DFT results

Within r2SCAN meta-GGA, NaPd3HgPb4 (space group P6/mmm) is found to have an E_form of -0.20 eV per atom. An As_Si center in Ba13Sn8Si6As22 (space group I-42m) (site 4d at 0 0.5 0.25) was studied in HSE06 hybrid DFT, where its (1+/0) level relative to the valence band maximum equals 1.00 eV, its donor ionization energy (1+/0) equals 0.17 eV, its acceptor ionization energy (0/1-) equals 1.08 eV and its (0/1-) level's depth below the conduction band minimum equals 0.10 eV. Within r2SCAN+SOC, ordered Sn0.5Ge0.5O2 (space group I41md) is found to have a SOC-induced valence-band spin splitting of 0.00 meV and a SOC-induced conduction-band spin splitting of 0.00 meV. Er3Pd7P4 (space group C2/m) was studied in r2SCAN meta-GGA, where its interband imaginary permittivity ε″ at 0.5 eV equals 45, its interband imaginary permittivity ε″ at 0.75 eV equals 30, its interband imaginary permittivity ε″ at 1 eV equals 26, its interband imaginary permittivity ε″ at 1.25 eV equals 21, its interband imaginary permittivity ε″ at 1.5 eV equals 18 and its interband imaginary permittivity ε″ at 2 eV equals 14. P-3m1 BaMg2Sb2(10-11) on I4/mmm Ca4P2O(110) was studied in r2SCAN+rVV10, where its W_sep equals 0.81 J m-2, its shortest interatomic distance across the interface equals 2.02 Å and its interface dipole Δ equals 1.77 eV. Within PBE0, La_Ca–Na_Ca in calcium difluoride (space group Fm-3m) (remark: the host may rearrange around La_Ca–Na_Ca(-2)) is found to have a (1-/2-) level relative to the valence band maximum of 9.53 eV. Within r2SCAN+U+rVV10, CdI2-type titanium(II) chloride (space group P-3m1) (at 300 K) is found to have a phononic part of the thermal conductivity of 8.0 W/(m K), a lattice thermal conductivity κ_pure of isotopically pure material of 8.1 W/(m K), a lattice thermal conductivity of a polycrystal with 100 nm grains of 6.0 W/(m K), a lattice contribution to the thermal diffusivity of 4.8 mm²/s, an isochoric volumetric heat capacity of 1.67 MJ/(m³ K) and an anharmonic phonon linewidth as a percentage of phonon frequency (weighted by heat capacity) of 1.4. Within HSE06 hybrid DFT, a slab model of the (100) surface of W2RuNi (about 8 Å thick ({110} on the underlying tetragonal axes)) is found to have a vacuum work function of 4.58 eV. CoMnO4 (space group C2/c) was studied in r2SCAN+U, where its Weiss temperature θW equals 43 K. Within r2SCAN meta-GGA, RhPdPt2 (space group R-3m) is found to have a partial DOS of Rh 4d states at EF per eV and Rh atom of 1.51, a partial DOS of Pd 4d states at EF per eV and Pd atom of 0.92 and a partial DOS of Pt 5d states at EF per eV and Pt atom of 0.99. Within r2SCAN meta-GGA, Hf4Mn3Ni (space group P2/m) is found to have an electronic DOS at the Fermi energy of 0.79 per eV per atom. SrHgNiF6 (space group P-31c) was studied in r2SCAN+U, where its magnetic moment on the nickel atom equals 1.75 μ_B.